First-principles data

1. Na2CuSbO4 (space group P-6m2): SevenNet-0 (machine-learned potential) unit-cell volume (Z = 1) 114.0 Å³
2. CsRbAgCl₃ (space group P2₁/m): r2SCAN+rVV10 volume of the conventional unit cell 425.4 Å³, number of formula units Z 2
3. La₄As₃H₃ (space group I4̄3d): r2SCAN+rVV10 unit cell volume (Z = 4) 799.2 Å³
4. ZrTiAg8 (space group C2/m): vdW-DF3-opt2 cell volume 349.0 Å³, number of formula units Z 2